First-principles data

r2SCAN meta-GGA gives Ba6PdAg2Au in P21/c a states at the Fermi level of 0.66 per eV per atom.

r2SCAN+rVV10 gives rhombohedral PtTe(0001) on top of α-SrUO4(01-12) (remark: this method failed a lab check: work of separation) a work of separation of 0.49 J/m².

r2SCAN+rVV10 with HSE06 band edges predicts that F-43m InAs(110) on P-4m2 InGaSb2(112) [zincblende (110)], fit 2 (remark: not checked against measurements) has a valence offset (film less substrate) of -0.64 eV and a conduction offset (film less substrate) of -0.46 eV.

r2SCAN+rVV10 gives thallium(III) chloride (TlCl3) in C2/m, no. 12 a calculated least direct gap of 2.58 eV and a calculated band gap with spin-orbit coupling of 2.54 eV.